{"formula": "RuPt3Cu2Al6", "sg": "I4mm", "xc": "r²SCAN", "N(E) within ~0.4 eV of E_F [states/eV per atom]": 0.304, "highest zone-center phonon frequency of the computed cell [cm⁻¹]": 364.1}
{"formula": "MnS2", "sg": "Pm", "observed": "MnS2 (Pa-3): ordered moment 5 μB (for Mn, 4.2 K)", "xc": "rVV10", "N(E) within ~0.4 eV of E_F [states/eV per atom]": 0.290, "largest local magnetic moment (spin contribution) [μ_B]": 2.442}
{"formula": "Y4Rh3Pd", "sg": "P4/mmm", "case": "point defect Ir_{Rh} (site 3 of 3), 1 in 12", "xc": "BEEF-vdW", "N(E) within ~0.4 eV of E_F [states/eV per atom]": 0.537}
{"formula": "Ti4NbAl11", "sg": "P4mm", "case": "point defect V_{Ti}^{×} (site 4 of 4), 64-atom cell", "xc": "optB88-vdW", "N(E) within ~0.4 eV of E_F [states/eV per atom]": 0.422}
{"formula": "CrIr3", "sg": "Pmmn", "case": "point defect V_{Ir}^{×} (site 2 of 2), 32-atom cell", "xc": "GGA-PBEsol", "N(E) within ~0.4 eV of E_F [states/eV per atom]": 0.900}
{"formula": "MgLaZn2In", "sg": "F222", "case": "F222 order", "xc": "r²SCAN", "N(E) within ~0.4 eV of E_F [states/eV per atom]": 0.493}
{"formula": "WNbS4", "sg": "P-6m2", "case": "point defect Fe_{Nb}, 1 in 4", "xc": "r²SCAN", "N(E) within ~0.4 eV of E_F [states/eV per atom]": 0.176}
{"formula": "Ca2MgAu", "sg": "P4/mmm", "xc": "GGA-PBEsol", "N(E) within ~0.4 eV of E_F [states/eV per atom]": 0.702}
{"formula": "Hf2CoCu3Al2", "sg": "P3m1", "case": "point defect Al_{Cu}^{×} (next to 3 Al, 1 Co, 3 Cu and 4 Hf), 32-atom cell", "xc": "r²SCAN", "N(E) within ~0.4 eV of E_F [states/eV per atom]": 0.398}
{"formula": "InB3P4", "sg": "P-4m2", "xc": "LDA+SOC", "N(E) within ~0.4 eV of E_F [states/eV per atom]": 0.121}
{"formula": "Ir2CoNi", "sg": "I4/mmm", "case": "point defect Fe_{Ni}, 1 in 8", "xc": "r²SCAN+rVV10", "N(E) within ~0.4 eV of E_F [states/eV per atom]": 1.060, "spin polarization around the Fermi energy [%]": 6.04, "net spin magnetic moment per cell [μ_B]": 34.62, "largest local magnetic moment (spin contribution) [μ_B]": 3.108}
{"formula": "Nb6FeAs2", "sg": "P31m", "case": "point defect V_{As}^{×}, 27-atom cell", "xc": "AM05", "N(E) within ~0.4 eV of E_F [states/eV per atom]": 0.748}